First-principles data

| formula | space group | method | calculated least direct gap [eV] |
|---|---|---|---|
| LaMoSbO6 | P-421m | HSE06 | 4.18 |
| MgSn2F6 | P21/c | HSE06 | 5.34 |